Calculated properties

IrV2 (I4/mmm) was studied in HSE06, where its volume equals 13.2 Å³ per atom.

Within r²SCAN, AlCuNiTa (F-43m) is found to have an elastic constant C44 of 94.48 GPa, a Poisson's ratio (Hill average) of 0.355, a longitudinal speed of sound in a polycrystal of 5.203 km/s, a transverse speed of sound in a polycrystal of 2.467 km/s and an elastic Debye temperature of 347.6 K.

Cu2Mg3Pd (P-3m1) was studied in r²SCAN, where its permittivity at 633 nm (ε1) equals -13 and its permittivity at 633 nm (ε2) equals 12.

Sr2PdPt3Si4 (P-4m2) was studied in r²SCAN, where its states at the Fermi level per eV per atom of its element (Sr 4d) equals 0.42, its states at the Fermi level per eV per atom of its element (Pd 4d) equals 0.30, its states at the Fermi level per eV per atom of its element (Pt 5d) equals 0.26 and its states at the Fermi level per eV per atom of its element (Si 3p) equals 0.42.

BaCoLaO6Ta (Cm) was studied in r2SCAN+U shifted to the HSE06 gap, where its refractive index at long wavelengths equals 2.12, its electronic permittivity equals 4.48, its refractive index at 589 nm equals 2.17, its birefringence at long wavelengths equals 0.022, its birefringence at 589 nm equals 0.022 and its Abbe number equals 32.

Within r²SCAN, Sr8Ir2In (C2/m) is found to have a magnetisation of 0.022 T and a spin polarisation at Fermi level of 0.0 %.

Within LC-ωPBE, Cs2PdH3Cl (Amm2) is found to have a theoretical band gap of 8.49 eV.

CrNi9Ga2 (P4/mmm) was studied in r²SCAN, where its mean Bader charge (Cr) equals 0.87 e, its mean Bader charge (Ni) equals -0.20 e and its mean Bader charge (Ga) equals 0.45 e.

the cubic TiN(100)/monoclinic HfSe3(001) interface was studied in r2SCAN+rVV10 (remark: this method failed a lab check: work of separation), where its work of separation equals 1.04 J/m².

AuNi2Pd3 (Cmmm) was studied in PBEsol, where its magnetic moment equals 0.36 μB per atom.

Valence-band holes in Ag2GeS2Se2Sr (C2) was studied in HSE06 + spin-orbit coupling, where its Seebeck coefficient at 600 K (doping 1e+18 per cm³) equals 471 μV/K, its Seebeck coefficient at 600 K (doping 1e+19 per cm³) equals 277 μV/K and its Seebeck coefficient at 600 K (doping 1e+20 per cm³) equals 110 μV/K.

Within r²SCAN, CoNi2Sc4Zn (R-3m) is found to have a states at the Fermi level of 0.55 per eV per atom.

Al4Mn3Pd (Pmmm) was studied in r²SCAN, where its formation energy equals -0.44 eV per atom.

Ni4SnZr (F-43m) was studied in HSE06, where its lowest optical phonon at the zone centre (negative if imaginary) equals -102.8 cm⁻¹.

Within r²SCAN, CaCu3O4 (Cmmm) is found to have an energy above hull of 67 meV/atom, a cohesive energy of 4.48 eV/atom and a density of 5.10 g/cm³.

Within r2SCAN+U, Cl8MnPuTl2 (P-1) is found to have a site moments (Mn) of 4.43 μB and a site moments (Pu) of 3.90 μB.

Ag2BaTe2 (Pnma) was studied in HSE06+D3, where its formation energy equals -0.94 eV per atom.

Within r2SCAN+rVV10, GaN4ScY2 (Pmmm) is found to have a hole mass (harmonic mean over directions) of 0.362 m_e.

a (110)-oriented AlCrHfRu surface (F-43m) (6.6 Å thin film) was studied in r²SCAN, where its magnetic moment equals 0.82 μB per atom.

GaAlN2 (Pmc21) was studied in r2SCANh, where its formation energy equals -1.16 eV per atom.

Within PET-OMat-S (machine-learned potential), AlAsBN (R3m) is found to have a lowest optical phonon at the zone centre (negative if imaginary) of 26.60 cm⁻¹.

amorphous iron-nickel-boron (73 at.% Fe, 7 at.% Ni and 20 at.% B) was studied in r²SCAN (remark: a learned potential made the glass), where its density equals 7.435 g/cm³, its mean coordination equals 12.155, its mean bond length equals 2.460 Å and its formation energy equals 0.012 eV/atom.

YAs deposited on AlGaN2(0001) was studied in r²SCAN, where its interface energy equals 1.38 J/m².

BeCdP4Si2 (I-4) was studied in LMBJ (remark: doubtful), where its electron effective mass equals 0.38 electron masses.